Zr3Al3C5(0001)/SrHCl(001) / r2SCAN+rVV10 (remark: this method failed a lab check: work of separation) / W_sep: 0.500 J/m^2
Sc3AuO (space group Imma), (121) surface / r2SCAN+rVV10 / WF: 2.76 eV